| compound | symmetry | functional | result |
|---|---|---|---|
| Mn₃IrTe₈ | R3̄m | r²SCAN+rVV10 | energy above the ground-state hull 44 meV/atom; cohesive energy per atom 3.52 eV atom⁻¹; electronic DOS g(EF) 0.43 per eV per atom; band-structure Sommerfeld coefficient γ_band 12.0 mJ/(mol K²); ρ 7.14 g/cm^3; formation energy with SOC -0.353 eV atom⁻¹ |
| Na₄ZnCr₃O₈ | R3̄m | r²SCAN+U | energy above the ground-state hull 37 meV/atom; electronic DOS g(EF) 0.34 per eV per atom; band-structure Sommerfeld coefficient γ_band 12.8 mJ/(mol K²); ρ 4.47 g/cm^3 |
| PbMn2OsO8 | Cmmm | r²SCAN+U | energy above the ground-state hull 87 meV/atom; electronic DOS g(EF) 0.17 per eV per atom; band-structure Sommerfeld coefficient γ_band 4.7 mJ/(mol K²); ρ 7.88 g/cm^3; formation energy with SOC -1.469 eV atom⁻¹ |
| NbMnAu₂ | P4/mmm | DFT (r2SCAN) | energy above the ground-state hull 67 meV/atom; cohesive energy per atom 4.33 eV atom⁻¹; electronic DOS g(EF) 0.55 per eV per atom; band-structure Sommerfeld coefficient γ_band 5.16 mJ/(mol K²); ρ 13.37 g/cm^3; formation energy with SOC -0.236 eV atom⁻¹ |
| Ti₆In₂P | P6̄2m | DFT (r2SCAN) | energy above the ground-state hull 21 meV/atom; cohesive energy per atom 4.56 eV atom⁻¹; electronic DOS g(EF) 0.60 per eV per atom; band-structure Sommerfeld coefficient γ_band 12.78 mJ/(mol K²); ρ 5.73 g/cm^3 |
| NpMn₂ | Fd3̄m | DFT (r2SCAN) | energy above the ground-state hull 41 meV/atom; cohesive energy per atom 3.63 eV atom⁻¹; electronic DOS g(EF) 1.01 per eV per atom; band-structure Sommerfeld coefficient γ_band 7.11 mJ/(mol K²); ρ 11.14 g/cm^3; formation energy with SOC -0.020 eV atom⁻¹ |
| CrNb₄S₈ | P6₃/mmc | DFT (r2SCAN) | energy above the ground-state hull 0.0 meV/atom; cohesive energy per atom 5.38 eV atom⁻¹; electronic DOS g(EF) 0.26 per eV per atom; band-structure Sommerfeld coefficient γ_band 7.9 mJ/(mol K²); ρ 4.83 g/cm^3 |
| Au₄GeBi₅ | C2/m | r²SCAN+rVV10 | energy above the ground-state hull 107 meV/atom; cohesive energy per atom 3.10 eV atom⁻¹; electronic DOS g(EF) 0.44 per eV per atom; band-structure Sommerfeld coefficient γ_band 10.4 mJ/(mol K²); ρ 12.42 g/cm^3; formation energy with SOC 0.120 eV atom⁻¹ |